Task: estimate the DFT (r2SCAN) result for ZnMnGa4S8 (space group C2) (at 300 K).
Answer: lattice thermal conductivity within one 100 nm grain (a) 4.3 W/(m K), lattice thermal conductivity within one 100 nm grain (b) 6.1 W/(m K) and lattice thermal conductivity within one 100 nm grain (c) 3.9 W/(m K)